First-principles data

Formula & Space group & Theory & Result \\
\hline
tetragonal Ag2CuGeSe4 & I-4, #82 & r2SCAN meta-GGA & convex hull distance ΔE_hull 19 meV/atom; atomization energy per atom 3.19 eV per atom; DOS at E_F 0.79 per eV per atom; unrenormalized Sommerfeld coefficient γ_0 14.88 mJ/(mol K²); calculated density 5.78 g/cm³ \\
tetragonal LuZnSn2 & P4/nmm, #129 & r2SCAN meta-GGA & convex hull distance ΔE_hull 33 meV/atom; atomization energy per atom 3.46 eV per atom; DOS at E_F 0.39 per eV per atom; unrenormalized Sommerfeld coefficient γ_0 3.68 mJ/(mol K²); calculated density 8.91 g/cm³; DFT+SOC formation energy -0.376 eV per atom \\
cubic HfWFe4 & F-43m, #216 & r2SCAN meta-GGA & convex hull distance ΔE_hull 138 meV/atom; atomization energy per atom 5.49 eV per atom; DOS at E_F 0.95 per eV per atom; unrenormalized Sommerfeld coefficient γ_0 13.44 mJ/(mol K²); calculated density 11.87 g/cm³; DFT+SOC formation energy 0.006 eV per atom \\
tetragonal HfCr3Pt12 & P4/mmm, #123 & r2SCAN meta-GGA & convex hull distance ΔE_hull 4 meV/atom; atomization energy per atom 5.85 eV per atom; DOS at E_F 1.16 per eV per atom; unrenormalized Sommerfeld coefficient γ_0 43.7 mJ/(mol K²); calculated density 18.33 g/cm³; DFT+SOC formation energy -0.516 eV per atom \\
orthorhombic Sc6Co2Pt & Immm, #71 & r2SCAN meta-GGA & convex hull distance ΔE_hull 38 meV/atom; atomization energy per atom 4.81 eV per atom; DOS at E_F 0.69 per eV per atom; unrenormalized Sommerfeld coefficient γ_0 14.67 mJ/(mol K²); calculated density 5.69 g/cm³; DFT+SOC formation energy -0.442 eV per atom \\
orthorhombic Y2Zn2Al & Immm, #71 & r2SCAN meta-GGA & convex hull distance ΔE_hull 34 meV/atom; atomization energy per atom 3.39 eV per atom; DOS at E_F 0.77 per eV per atom; unrenormalized Sommerfeld coefficient γ_0 9.00 mJ/(mol K²); calculated density 5.21 g/cm³ \\
Ca3Pd8Cu & R3m & r2SCAN meta-GGA & convex hull distance ΔE_hull 65 meV/atom; atomization energy per atom 4.08 eV per atom; DOS at E_F 0.54 per eV per atom; unrenormalized Sommerfeld coefficient γ_0 15.2 mJ/(mol K²); calculated density 7.92 g/cm³ \\
orthorhombic PtGeO4 & Cmmm, #65 & r2SCAN meta-GGA & convex hull distance ΔE_hull 41 meV/atom; atomization energy per atom 4.67 eV per atom; DOS at E_F 0.012 per eV per atom; unrenormalized Sommerfeld coefficient γ_0 0.18 mJ/(mol K²); calculated density 9.07 g/cm³; DFT+SOC formation energy -1.198 eV per atom \\
tetragonal Fe4Co4Ni5 & I4/m, #87 & r2SCAN meta-GGA & convex hull distance ΔE_hull 82 meV/atom; atomization energy per atom 4.74 eV per atom; DOS at E_F 0.55 per eV per atom; unrenormalized Sommerfeld coefficient γ_0 16.9 mJ/(mol K²); calculated density 8.72 g/cm³ \\
cubic CaAg4Au & F-43m, #216 & r2SCAN meta-GGA & convex hull distance ΔE_hull 73 meV/atom; atomization energy per atom 3.05 eV per atom; DOS at E_F 0.36 per eV per atom; unrenormalized Sommerfeld coefficient γ_0 5.10 mJ/(mol K²); calculated density 9.41 g/cm³; DFT+SOC formation energy -0.212 eV per atom \\
YMnRhSi2 & I-4m2 & r2SCAN meta-GGA & convex hull distance ΔE_hull 0.0 meV/atom; atomization energy per atom 5.36 eV per atom; DOS at E_F 0.34 per eV per atom; unrenormalized Sommerfeld coefficient γ_0 4.00 mJ/(mol K²); calculated density 6.14 g/cm³ \\
CaPt & P63/mmc & r2SCAN meta-GGA & convex hull distance ΔE_hull 0.0 meV/atom; atomization energy per atom 4.85 eV per atom; DOS at E_F 0.31 per eV per atom; unrenormalized Sommerfeld coefficient γ_0 1.46 mJ/(mol K²); calculated density 8.11 g/cm³; DFT+SOC formation energy -0.914 eV per atom \\
orthorhombic Y6Ag5Sb & Immm, #71 & r2SCAN meta-GGA & convex hull distance ΔE_hull 51 meV/atom; atomization energy per atom 3.92 eV per atom; DOS at E_F 0.70 per eV per atom; unrenormalized Sommerfeld coefficient γ_0 19.8 mJ/(mol K²); calculated density 6.77 g/cm³; DFT+SOC formation energy -0.453 eV per atom \\
orthorhombic Sc3Ni & Immm, #71 & r2SCAN meta-GGA & convex hull distance ΔE_hull 59 meV/atom; atomization energy per atom 4.38 eV per atom; DOS at E_F 1.05 per eV per atom; unrenormalized Sommerfeld coefficient γ_0 9.88 mJ/(mol K²); calculated density 4.01 g/cm³ \\
LaAg4Zn & F-43m & r2SCAN meta-GGA & convex hull distance ΔE_hull 81 meV/atom; atomization energy per atom 2.96 eV per atom; DOS at E_F 0.51 per eV per atom; unrenormalized Sommerfeld coefficient γ_0 7.20 mJ/(mol K²); calculated density 8.61 g/cm³ \\
Ti2Ni9Si & P4/mmm & r2SCAN meta-GGA & convex hull distance ΔE_hull 5 meV/atom; atomization energy per atom 5.11 eV per atom; DOS at E_F 0.17 per eV per atom; unrenormalized Sommerfeld coefficient γ_0 4.8 mJ/(mol K²); calculated density 8.17 g/cm³ \\